First-principles data

Compound & Space group & Theory & Remark & Magnetic moment per formula unit [μB] \\
\hline
MnPtAgSn & F$\bar{4}$3m & r2SCAN+rVV10 & another spin order may be lower & 4.27 \\
CuMgV$_2$O$_7$ & Cc & r2SCAN+U & - & 0.00 \\
EuCuOSe & P4/nmm & DFT-r2SCAN & the magnetic order is undecided & 6.18 \\
NpCl4 & I41/amd & PBEsol+U & - & 3.0 \\